DFT results

| formula | space group | case | functional | remark | result |
|---|---|---|---|---|---|
| ordered Mg$_{0.75}$Hg$_{0.25}$Se | P$\bar{4}$3m | Li substitutional on Mg (Li$_\text{Mg}$) | r2SCAN+rVV10 with HSE06 band edges | - | emission width at 300 K (electron capture at charge 0) 0.43 eV |
| Sn$_3$TiO$_8$ | Immm | Nb substitutional on Ti (Nb$_\text{Ti}$) | r2SCAN with HSE06 band edges | further charges may be stable | emission width at 300 K (hole capture at charge 0) 0.61 eV |
| luzonite-type In$_{0.25}$Ga$_{0.75}$As | - | vacancy on the In sublattice (V$_\text{In}$) | r2SCAN+rVV10 with HSE06 band edges | further charges may be stable | emission width at 300 K (electron capture at charge -1) 0.24 eV |
| B | Pnnm | B vacancy, site 4g at 0.33 0.98 0 | r2SCAN with HSE06 band edges | - | emission width at 300 K (electron capture at charge +1) 0.30 eV |
| AlZn$_2$O$_2$N | Cmc2$_1$ | N antisite on the O site (N$_\text{O}$) | r2SCAN with HSE06 band edges | - | emission width at 300 K (electron capture at charge 0) 0.46 eV |
| zinc-blende GaAs | F-43m | C on Ga's site | r2SCAN with HSE06 band edges | - | emission width at 300 K (hole capture at charge 0) 0.20 eV |
| defect chalcopyrite Ga$_2$ZnS$_4$ | I$\bar{4}$ | S antisite on the Zn site (S$_\text{Zn}$) | r2SCAN with HSE06 band edges | further charges may be stable | emission width at 300 K (hole capture at charge -1) 0.55 eV |
| delafossite AlAgO$_2$ | R$\bar{3}$m | vacancy on the O sublattice (V$_\text{O}$) | r2SCAN with HSE06 band edges | further charges may be stable | emission width at 300 K (hole capture at charge 0) 0.41 eV |
| MgK$_2$H$_4$ | I4/mmm | Sm substitutional on K (Sm$_\text{K}$) | r2SCAN with HSE06 band edges | - | emission width at 300 K (hole capture at charge +1) 0.75 eV |
| InRb$_6$P$_3$S$_{14}$ | C2/c | vacancy on the S sublattice (V$_\text{S}$), crystallographic site 8f, atomic coordinates (0.04, 0.48, 0.13) | r2SCAN+rVV10 with HSE06 band edges | From another starting structure this defect rearranged the whole cell, so a lower form exists, its energies are upper limits, and its levels may be wrong | emission width at 300 K (hole capture at charge -1) 0.53 eV |
| GeSiS$_3$ | P2$_1$/c | vacancy on the Si sublattice (V$_\text{Si}$) | r2SCAN+rVV10 with HSE06 band edges | further charges may be stable | emission width at 300 K (electron capture at charge -1) 0.43 eV |
| Mg2TeSe | Cm | N on Se's site, site 2a at 0.18 0 0.05 | r2SCAN+rVV10 with HSE06 band edges | further charges may be stable | emission width at 300 K (electron capture at charge 0) 0.46 eV |
| ordered LiTa$_{0.125}$Nb$_{0.875}$O$_3$ | R3 | W substitutional on Ta (W$_\text{Ta}$) | r2SCAN with HSE06 band edges | further charges may be stable | emission width at 300 K (hole capture at charge 0) 0.53 eV |
| MgSrSbF | P4/nmm | vacancy on the Sb sublattice (V$_\text{Sb}$) | r2SCAN with HSE06 band edges | - | emission width at 300 K (hole capture at charge 0) 0.34 eV |
| ordered MgSe$_{0.8}$S$_{0.2}$ | Immm | vacancy on the Se sublattice (V$_\text{Se}$), 4j site at (0.5, 0, 0.3) | r2SCAN with HSE06 band edges | further charges may be stable | emission width at 300 K (hole capture at charge +1) 0.49 eV |
| Ca$_2$Ge$_3$O$_8$ | C2/m | Ca antisite on the Ge site (Ca$_\text{Ge}$), 4h site at (0, 0.26, 0.5) | r2SCAN with HSE06 band edges | further charges may be stable | emission width at 300 K (electron capture at charge -1) 0.75 eV |
| TaLuO$_4$ | I4$_1$/a | Ta antisite on the Lu site (Ta$_\text{Lu}$) | r2SCAN with HSE06 band edges | further charges may be stable | emission width at 300 K (hole capture at charge +1) 0.64 eV |
| Pt$_3$Rb$_2$S$_4$ | Fmmm | vacancy on the S sublattice (V$_\text{S}$) | r2SCAN+rVV10 with HSE06 band edges | - | emission width at 300 K (electron capture at charge +1) 0.23 eV |
| SrZnSnP$_2$O$_8$ | P$\bar{1}$ | Sb substitutional on Sn (Sb$_\text{Sn}$) | r2SCAN with HSE06 band edges | further charges may be stable | emission width at 300 K (hole capture at charge -1) 0.68 eV |
| GeNb2O6 | Cc | Ga on Ge's site | r2SCAN with HSE06 band edges | - | emission width at 300 K (hole capture at charge -1) 0.62 eV |
| okayamalite (Ca$_2$SiB$_2$O$_7$) | - | Al substitutional on Si (Al$_\text{Si}$) | r2SCAN with HSE06 band edges | further charges may be stable | emission width at 300 K (electron capture at charge 0) 0.84 eV |
| Zn$_4$Cu$_2$Sr$_9$O$_{14}$ | C2/m | vacancy on the Cu sublattice (V$_\text{Cu}$) | r2SCAN with HSE06 band edges | - | emission width at 300 K (electron capture at charge 0) 0.53 eV |
| zinc blende ZnTe | - | interstitial Cr (Cr$_\text{i}$) | HSE06 hybrid DFT | further charges may be stable | emission width at 300 K (electron capture at charge +2) 0.28 eV |
| Sr$_2$GeO$_4$ | P2$_1$/c | vacancy on the O sublattice (V$_\text{O}$), crystallographic site 4e, x/a = 0.33, y/b = 0.75, z/c = 0.31 | HSE06 hybrid DFT | further charges may be stable | emission width at 300 K (electron capture at charge +1) 0.69 eV |
| Bi$_6$MgO$_{16}$S$_2$ | C2 | F substitutional on O (F$_\text{O}$), Wyckoff position 2b at (0, 0.28, 0.5) | r2SCAN with HSE06 band edges | - | emission width at 300 K (hole capture at charge 0) 0.69 eV |
| MoLa$_2$O$_6$ | I4$_1$/acd | vacancy on the O sublattice (V$_\text{O}$), crystallographic site 16e, x/a = 0.24, y/b = 0, z/c = 0.25 | r2SCAN with HSE06 band edges | further charges may be stable | emission width at 300 K (hole capture at charge +1) 0.65 eV |
| Cu3Ta7O19 | P63/m | O vacancy, site 4e at 0 0 0.16 | r2SCAN with HSE06 band edges | further charges may be stable | emission width at 300 K (hole capture at charge +1) 0.58 eV |
| SnIn$_2$O$_5$ | Cmcm | Fe substitutional on Sn (Fe$_\text{Sn}$) | r2SCAN with HSE06 band edges | further charges may be stable | emission width at 300 K (electron capture at charge +1) 0.63 eV |
| Zn$_2$SrO$_3$ | Immm | Co substitutional on Zn (Co$_\text{Zn}$) | r2SCAN with HSE06 band edges | further charges may be stable | emission width at 300 K (hole capture at charge 0) 0.61 eV |
| TiZnF$_6$ | R$\bar{3}$ | vacancy on the F sublattice (V$_\text{F}$) | r2SCAN with HSE06 band edges | - | emission width at 300 K (hole capture at charge 0) 0.54 eV |
| Sr$_2$Si$_2$Se$_5$ | P2$_1$/c | Sb substitutional on Se (Sb$_\text{Se}$), crystallographic site 4e, x/a = 0.09, y/b = 0.08, z/c = 0.94 | r2SCAN+rVV10 with HSE06 band edges | - | emission width at 300 K (electron capture at charge 0) 0.36 eV |
| cubic Sc$_2$O$_3$ | - | Mn substitutional on Sc (Mn$_\text{Sc}$), Wyckoff position 24d at (0.29, 0, 0.25) | HSE06 hybrid DFT | - | emission width at 300 K (hole capture at charge -1) 0.77 eV |